formula	space group	functional	result
CsAgHfSe3	P2_1/m	r2SCAN+rVV10	Cs 5p PDOS per atom integrated over occupied states 6.0; DOS-weighted average of E − E_VBM over occupied Cs 5p states -8.78 eV; Ag 4d PDOS per atom integrated over occupied states 9.8; DOS-weighted average of E − E_VBM over occupied Ag 4d states -4.23 eV; Hf 5d PDOS per atom integrated over occupied states 2.6; Se 4p PDOS per atom integrated over occupied states 4.8
C13H15ClN2O4	P-1	r2SCAN+rVV10	C 2p PDOS per atom integrated over occupied states 2.7; DOS-weighted average of E − E_VBM over occupied C 2p states -5.58 eV; H 1s PDOS per atom integrated over occupied states 0.7; DOS-weighted average of E − E_VBM over occupied H 1s states -5.91 eV; O 2p PDOS per atom integrated over occupied states 4.4; DOS-weighted average of E − E_VBM over occupied O 2p states -4.53 eV
CaZn3Al4	P4/mmm	r2SCAN	Zn 3d PDOS per atom integrated over occupied states 9.9; occupied Zn 3d band centre relative to E_F -7.86 eV; Al 3p PDOS per atom integrated over occupied states 2.6; occupied Al 3p band centre relative to E_F -3.44 eV
CaAg2Ga	R-3m	r2SCAN	Ag 4d PDOS per atom integrated over occupied states 9.8; occupied Ag 4d band centre relative to E_F -5.28 eV; Ga 4s PDOS per atom integrated over occupied states 1.5; occupied Ga 4s band centre relative to E_F -6.46 eV; Ga 4p PDOS per atom integrated over occupied states 3.1; occupied Ga 4p band centre relative to E_F -2.35 eV
CaFe2Si3	Cmcm	r2SCAN	Fe 3d PDOS per atom integrated over occupied states 7.1; occupied Fe 3d band centre relative to E_F -2.41 eV; Si 3p PDOS per atom integrated over occupied states 3.1; occupied Si 3p band centre relative to E_F -4.32 eV
La6AsTe3S2	C2/m	r2SCAN+rVV10	La 5d PDOS per atom integrated over occupied states 2.1; La 4f PDOS per atom integrated over occupied states 0.2; occupied La 4f band centre relative to E_F -2.27 eV; As 4s PDOS per atom integrated over occupied states 1.4; occupied As 4s band centre relative to E_F -10.66 eV; As 4p PDOS per atom integrated over occupied states 3.7
GaAlN2	P3m1	r2SCAN	N 2p PDOS per atom integrated over occupied states 4.4; DOS-weighted average of E − E_VBM over occupied N 2p states -2.62 eV
NiPd8Al2	Immm	r2SCAN	Ni 3d PDOS per atom integrated over occupied states 8.6; occupied Ni 3d band centre relative to E_F -2.18 eV; Pd 4d PDOS per atom integrated over occupied states 9.4; occupied Pd 4d band centre relative to E_F -2.78 eV; Al 3p PDOS per atom integrated over occupied states 2.0; occupied Al 3p band centre relative to E_F -3.76 eV